DFT-r2SCAN run on BiVO4 (space group P21/c) finished: volume of the conventional unit cell = 308.4 Å³, number of formula units Z = 4
HSE06+D3(BJ) run on triclinic O11 Sc2 Si4 (space group P-1, triclinic) finished: volume of the conventional unit cell = 241.5 Å³, number of formula units Z = 1
SevenNet-l3i5 (machine-learned potential) run on trigonal Ni3 S1 Se2 (space group P3m1, trigonal) finished: volume of the conventional unit cell = 203.8 Å³, number of atoms in the cell = 12, volume per atom = 16.98 Å³
DFT-PBEsol run on monoclinic ordered In0.8Al0.2P (space group Cm, monoclinic) finished: volume of the conventional unit cell = 485.8 Å³, number of atoms in the cell = 20, volume per atom = 24.29 Å³
PET-OMAD-S (machine-learned potential) run on tetragonal Cd1 Hg1 Se2 (space group P-4m2, tetragonal) finished: volume of the conventional unit cell = 113.8 Å³, number of formula units Z = 1, volume per atom = 28.46 Å³
optB86b-vdW run on tetragonal F3 In1 Sn1 (space group P4/nmm, tetragonal) finished: volume of the conventional unit cell (10 atoms) = 193.9 Å³
DFT-r2SCAN run on hexagonal Al2 C1 (space group P63/mmc, hexagonal) finished: volume of the conventional unit cell (6 atoms) = 78.54 Å³
DFT-PBEsol run on cubic perovskite potassium vanadium trifluoride (remark: not the ground state) finished: volume of the conventional unit cell (5 atoms) = 69.79 Å³, volume per atom = 13.96 Å³
PBE+D3(BJ) run on monoclinic Ge1 S1 Se1 (space group P2/m, monoclinic) finished: volume of the conventional unit cell = 125.2 Å³, number of formula units Z = 2
SCAN+rVV10 run on cubic N3 Sc4 (space group Pm-3m, cubic) finished: volume of the conventional unit cell (Z = 1) = 90.93 Å³
PET-OMat-S (machine-learned potential) run on monoclinic Ba1 Ga1 Ir1 Sr1 (space group Cm, monoclinic) finished: volume of the conventional unit cell (8 atoms) = 277.1 Å³, volume per atom = 34.64 Å³
DFT-r2SCAN run on Ta5Mn4Rh (space group P4/mmm) finished: volume of the conventional unit cell (10 atoms) = 144.8 Å³, volume per atom = 14.48 Å³